First-principles data

Task: estimate the r²SCAN+rVV10 result for TiWS4 (Cm).
Answer: cell volume V 2877 Å³ and number of atoms in the cell 156

Q: What does PET-MAD-S 1.6 (machine-learned potential) give for CaAu4Cd2 (I4/mmm)?
A: The cell volume V (Z = 2) is 284.5 Å³.

Task: estimate the r²SCAN+rVV10 result for RbTiF4 (P4/mmm).
Answer: unit cell volume 100.4 Å³ and number of formula units Z 1

Q: What does BEEF-vdW give for Sn3SSe3Te2 (P3m1)?
A: The volume of the unit cell (Z = 1) is 275.5 Å³.